Calculated properties

rhombohedral TlCu$_{2}$InCl$_{6}$ (R$\bar{3}$)
functional: PBEsol
unit-cell volume (hexagonal axes): 808.1 Å³
number of atoms in the cell: 30

tetragonal WRu$_{3}$Si$_{2}$ (P4/mmm)
functional: r²SCAN
unit-cell volume: 78.48 Å³
number of formula units Z: 1
volume per atom: 13.08 Å³

orthorhombic Cs$_{2}$K$_{4}$I$_{5}$Br (Amm2)
functional: PET-OMat-S+D3(BJ) (machine-learned potential)
unit-cell volume: 1136 Å³
number of formula units Z: 2
volume per atom: 47.35 Å³

triclinic FeVO$_{4}$·H$_{2}$O (P$\bar{1}$)
functional: PBE
unit-cell volume: 198.4 Å³
number of formula units Z: 2

monoclinic Cd$_{2}$Sn$_{2}$BiAs$_{3}$ (C2)
functional: r²SCAN
unit-cell volume (16 atoms): 488.4 Å³

orthorhombic LiLa$_{2}$O$_{3}$H (Immm)
functional: r²SCAN
unit-cell volume: 173.2 Å³
number of formula units Z: 2

trigonal SrSi$_{2}$ (P$\bar{3}$m1)
functional: PBEsol
unit-cell volume (3 atoms): 68.15 Å³

monoclinic Tl$_{3}$InSc$_{4}$O$_{8}$ (Pm)
functional: HSE06
unit-cell volume: 288.4 Å³
number of formula units Z: 1

trigonal In$_{6}$PN$_{4}$Sb (P3m1)
functional: MS1
unit-cell volume: 238.9 Å³
number of atoms in the cell: 12

rhombohedral InGa$_{2}$AlSb$_{4}$ (R3m)
functional: r²SCAN
unit-cell volume (hexagonal axes): 733.0 Å³
number of formula units Z: 3

cubic NaPb$_{7}$ (Fm$\bar{3}$m)
functional: r²SCAN
unit-cell volume (Z = 4): 969.9 Å³

orthorhombic Y$_{4}$AlSn$_{3}$ (Pmm2)
functional: r²SCAN
unit-cell volume (8 atoms): 215.8 Å³

TaV3B6C2 (P6/mmm)
functional: r²SCAN
unit-cell volume: 97.80 Å³
number of formula units Z: 1
volume per atom: 8.150 Å³

CaY3Te4 (Pm-3m)
functional: r2SCAN+rVV10
unit-cell volume: 235.0 Å³
number of formula units Z: 1

orthorhombic HfTi$_{3}$ (Pmmn)
functional: r²SCAN
unit-cell volume: 148.6 Å³
number of formula units Z: 2

monoclinic MgAu$_{2}$SiS$_{2}$Se$_{2}$ (C2)
functional: LDA
unit-cell volume: 336.6 Å³
number of atoms in the cell: 16

rhombohedral Sn$_{3}$HgZn$_{3}$S$_{7}$ (R3m)
functional: PET-OMat-S (machine-learned potential)
unit-cell volume (hexagonal axes, Z = 3): 1116 Å³

orthorhombic Ba$_{2}$MgP$_{2}$ (Cmc2$_{1}$)
functional: PBEsol
unit-cell volume: 591.3 Å³
number of atoms in the cell: 20

monoclinic Rb$_{2}$KNaS$_{6}$ (Cm)
functional: MACE-MPA-0+D3(BJ) (machine-learned potential)
unit-cell volume: 544.5 Å³
number of formula units Z: 2
volume per atom: 27.22 Å³

hcp Sr (P6$_{3}$/mmc)
functional: r²SCAN
unit-cell volume: 114.3 Å³
number of atoms in the cell: 2
volume per atom: 57.13 Å³

monoclinic HfVS$_{2}$Se$_{2}$ (P2/m)
functional: HSE06+D3(BJ)
unit-cell volume: 121.2 Å³
number of atoms in the cell: 6

tetragonal Mg$_{2}$SO (P4/mmm)
functional: PBE
unit-cell volume (4 atoms): 56.62 Å³

cubic NbMo (Pm$\bar{3}$m)
functional: PBE
unit-cell volume (2 atoms): 33.67 Å³

triclinic TaTiMo$_{10}$ (P$\bar{1}$)
functional: PET-MAD-S 1.6 (machine-learned potential)
unit-cell volume: 190.7 Å³
number of atoms in the cell: 12

rhombohedral MgHfO$_{3}$ (R$\bar{3}$)
functional: r²SCAN
unit-cell volume (hexagonal axes): 343.8 Å³
number of atoms in the cell: 30

CrB-type NbB
functional: PBEsol
unit-cell volume: 89.77 Å³
number of formula units Z: 4

orthorhombic La$_{6}$Zn$_{2}$Ga (Fmmm)
functional: r²SCAN
unit-cell volume: 1097 Å³
number of formula units Z: 4

3R-CuCNS
functional: HSE06
unit-cell volume (hexagonal axes, Z = 3): 216.0 Å³

orthorhombic In$_{2}$Ga$_{2}$AsSb$_{3}$ (Pmm2)
functional: HSE06
unit-cell volume: 242.4 Å³
number of atoms in the cell: 8

hexagonal Mn$_{4}$AuC$_{2}$As (P$\bar{6}$m2)
functional: HSE06
remark: doubtful
unit-cell volume (8 atoms): 106.2 Å³

β-CuI (P$\bar{3}$m1)
functional: rVV10
unit-cell volume: 108.7 Å³
number of atoms in the cell: 4

MnP-type PtSi
functional: PBEsol
unit-cell volume: 119.1 Å³
number of atoms in the cell: 8
volume per atom: 14.89 Å³